Computed values

B₃CaHO₆ [Pna2₁, #33] | DFT (r2SCAN) | calculated smallest valence-to-conduction band separation at the same k-point 6.34 eV
Ga2Hf5N3 [R-3m], (01-15) surface | DFT (r2SCAN) | surface formation energy 1.74 J m-2
chalcopyrite copper aluminum ditelluride, +1.5% biaxial strain parallel to (100) | DFT (PBEsol) | average volume per atom 27.2 Å³ per atom
As₂GdNi₄ [P4₂/mnm, #136] | DFT (r2SCAN) | 5d-projected local density of states at the Fermi level per eV per gadolinium atom 0.50 | 4f-projected local density of states at the Fermi level per eV per gadolinium atom 0.038 | 3d-projected local density of states at the Fermi level per eV per nickel atom 0.89 | 4s-projected local density of states at the Fermi level per eV per arsenic atom 0.022 | 4p-projected local density of states at the Fermi level per eV per arsenic atom 0.37
Ba3CaFe2Se9 [P3m1] | rMS-RPBEl (remark: not the ground state) | calculated band gap 0.00 eV
AlHfNi₄ [F4̄3m, #216] | DFT (r2SCAN) | bulk modulus B0 197 GPa
pyroxene-type BiGaO₃, +0.75% biaxial strain parallel to (010) | DFT (r2SCAN) | lowest optical-branch frequency at the BZ center (negative for an imaginary mode) 16.30 cm^-1 | average high-frequency dielectric constant 4.751 | polarization-averaged long-wavelength refractive index 2.180
Ag₂La₆NO [P2₁/c, #14] | r2SCAN+rVV10 | O 2p orbital occupancy per atom 4.8 | occupied O 2p band center relative to the Fermi level -5.19 eV | N 2p orbital occupancy per atom 3.9 | occupied N 2p band center relative to the Fermi level -3.21 eV
FrAuPuSe3 [Cmcm] | r2SCAN+rVV10 | effective mass of electrons 9.00 m₀
AgAl₃Ti₂ [P3m1, #156] | EAM (force field) | bulk modulus B0 81 GPa
YNbO₄ (yttrium niobate) [F4̄3m, #216] | SevenNet-0 (machine-learned potential) | lowest optical-branch frequency at the BZ center (negative for an imaginary mode) -52.13 cm^-1
Ir₄Rh [I4/m, #87], (110) surface, 8.5 Å thick film | DFT (PBEsol) | surface formation energy 3.60 J m-2
Au₄Pd₃Zn₂ [C2/m, #12] | DFT (r2SCAN) | optical absorption per unit volume of a small spherical particle in water between 400 and 700 nm 20 μm²/μm³ | optical absorption per unit volume of a small spherical particle in water between 700 and 1350 nm 4.9 μm²/μm³
delafossite PtCoO₂(011̄2) on hexagonal Ti₂AlC(0001), fit 2 | r2SCAN+rVV10 | interfacial work of separation 5.13 J m-2 | minimum atom–atom distance between film and substrate 1.90 angstrom | ΔΦ (PtCoO₂ relative to Ti₂AlC) 0.194 eV
ordered Mg₀.₇₅Zn₀.₂₅O [Pm3̄m, #221], at a pressure of 15 GPa | HSE06+BSE | n_BSE(589 nm) 1.830
WC-type ZrTe(112̄0) on fcc Cu(111), fit 3 | r2SCAN+rVV10 | interfacial work of separation 1.90 J m-2 | minimum atom–atom distance between film and substrate 2.52 angstrom | ΔΦ (ZrTe relative to Cu) -1.24 eV